Calculations on Au1 N2 Te1 in P1̄ with r2SCAN + spin-orbit coupling (remark: The undoped crystal's own electrons and holes change the coefficient by 10 μV/K or more up to 10¹⁸ per cm³ at 600 K and up to 10¹⁹ at 900 K, and the second set's often at heavier doping and lower temperature too. Those values hang on the gap, and on giving electrons and holes the same relaxation time. r2SCAN usually makes a gap too narrow. HSE06 gives these bands a gap of 1.13 eV) yield a undoped Seebeck coefficient with scattering by density of states (600 K) of 331 μV/K and a undoped Seebeck coefficient with scattering by density of states (900 K) of 220 μV/K.

Calculations on Cr4 Pd1 V5 in P4/mmm with r²SCAN yield a shear modulus of 53.2 GPa, a Young's modulus of 141 GPa, a Poisson ratio of 0.33, a density of 7.21 g/cm³, a hydrostatic bulk modulus of 136 GPa and a universal anisotropy index of 0.72.

With r²SCAN, we obtain for Al1 Ga2 Y2 in C2/m an elastic constant (C11) of 132 GPa, an elastic constant (C12) of 62.7 GPa, an elastic constant (C13) of 34.7 GPa, an elastic constant (C22) of 136 GPa, an elastic constant (C23) of 43.6 GPa and an elastic constant (C33) of 152 GPa.

Calculations on Al2 As4 B1 Ga1 in Amm2 with WC yield an energy of formation of -0.16 eV/atom.

With vdW-DF2, we obtain for Hf5 Pd1 in Cmmm (uniaxial strain ∥ [100]: +1%, transverse dimensions constant) a density of states within about 0.2 eV of the Fermi level of 1.414 states/eV per atom, an energy relative to the unstrained cell of 1.238 meV/atom and a uniaxial stress, positive in tension of 1.683 GPa.

Calculations on C₇H₂Ag₂O₆ in C2/c with r2SCAN+rVV10 yield an elastic constant (C44) of 25.9 GPa, an elastic constant (C55) of 35.3 GPa, an elastic constant (C66) of 23.3 GPa, an elastic constant (C15) of -24.9 GPa, an elastic constant (C25) of -27.9 GPa and an elastic constant (C35) of -27.2 GPa.

Calculations on CuWO4 in P-1 (at 600 K) with r²SCAN yield a median speed (heat carriers along the best direction) of 2.1 km/s and a median lifetime (heat carriers along the best direction) of 6.1 ps.

Calculations on Be2SSe in I-42d (+0.8% uniaxial strain along [100]) with PBEsol yield an energy relative to the unstrained cell of 0.327 meV/atom and a uniaxial stress, positive in tension of 0.889 GPa.

Calculations on O vacancy in Ta6O13(TeO3)2 in P63/m (site 12i at 0.06 0.63 0.56, in the growth that favours it most) with r2SCAN+rVV10 with HSE06 band edges yield a formation energy with Fermi level in mid gap of 1.29 eV.

Calculations on Mg2PdAl3 in R-3m with r²SCAN yield a states at the Fermi level per eV per atom of its element (Pd 4d) of 0.16 and a states at the Fermi level per eV per atom of its element (Al 3p) of 0.37.

With r²SCAN, we obtain for Er₂Mo₃O₁₀(SeO₃)₂·H₂O in P2₁/m a bulk modulus of 80 GPa.

With PET-OMAD-S (machine-learned potential), we obtain for Al3 As1 In2 P4 in R3m (remark: without LO-TO splitting) a top optical phonon of 434 cm-1.

Calculations on Ca2 La1 O6 Ta1 in C2/m with HSE06 yield a theoretical band gap of 4.94 eV.

Calculations on Mn3Ge5Br16 in Cm with r2SCAN+U+rVV10 yield a mean Bader basin volume (Mn) of 12.3 Å³, a mean Bader basin volume (Ge) of 17.8 Å³ and a mean Bader basin volume (Br) of 35.6 Å³.

Calculations on Br substituting for S in a sheet of Mo2SSe2Te (25% Br) with r²SCAN (remark: doubtful) yield an ionization energy of 3.94 eV.

With PBEsol, we obtain for infinite-layer NdNiO₂ a density of 8.00 g/cm³, an energy above competing phases of 169 meV/atom and a states at Fermi level of 0.22 per eV per atom.